DFT results

r2SCAN meta-GGA gives Ru<sub>7</sub>B<sub>3</sub> [P6<sub>3</sub>mc] a T<sub>c</sub> assuming an effective Coulomb repulsion μ* of 0.10 of 14 K and a T<sub>c</sub> assuming an effective Coulomb repulsion μ* of 0.16 of 9.6 K.
DFT (PBEsol) gives Ca3Ni3Si2 [Pnma] a T<sub>c</sub> assuming an effective Coulomb repulsion μ* of 0.10 of 0.00 K and a T<sub>c</sub> assuming an effective Coulomb repulsion μ* of 0.16 of 0.00 K.
PBEsol with spin–orbit coupling predicts that ZrNiBi [F-43m] has a T<sub>c</sub> assuming an effective Coulomb repulsion μ* of 0.10 of 3.0 K and a T<sub>c</sub> assuming an effective Coulomb repulsion μ* of 0.16 of 1.3 K.
r2SCAN meta-GGA predicts that CoTa<sub>4</sub>P [P4/mcc] has a T<sub>c</sub> assuming an effective Coulomb repulsion μ* of 0.10 of 0.53 K and a T<sub>c</sub> assuming an effective Coulomb repulsion μ* of 0.16 of 0.00 K.
r2SCAN meta-GGA gives Ag<sub>2</sub>Mg<sub>5</sub>La [Immm] a T<sub>c</sub> assuming an effective Coulomb repulsion μ* of 0.10 of 0.34 K and a T<sub>c</sub> assuming an effective Coulomb repulsion μ* of 0.16 of 0.00 K.
r2SCAN meta-GGA gives epsilon-InNi a T<sub>c</sub> assuming an effective Coulomb repulsion μ* of 0.10 of 0.00 K and a T<sub>c</sub> assuming an effective Coulomb repulsion μ* of 0.16 of 0.00 K.
r2SCAN meta-GGA gives Nb<sub>2</sub>Ti<sub>2</sub>C<sub>3</sub> [C2/m] a T<sub>c</sub> assuming an effective Coulomb repulsion μ* of 0.10 of 0.28 K and a T<sub>c</sub> assuming an effective Coulomb repulsion μ* of 0.16 of 0.00 K.
r2SCAN meta-GGA gives GaY<sub>5</sub>Se<sub>4</sub> [I4/m] a T<sub>c</sub> assuming an effective Coulomb repulsion μ* of 0.10 of 0.00 K and a T<sub>c</sub> assuming an effective Coulomb repulsion μ* of 0.16 of 0.00 K.
r2SCAN meta-GGA gives PbCdYb [P-62m] a T<sub>c</sub> assuming an effective Coulomb repulsion μ* of 0.10 of 0.00 K and a T<sub>c</sub> assuming an effective Coulomb repulsion μ* of 0.16 of 0.00 K.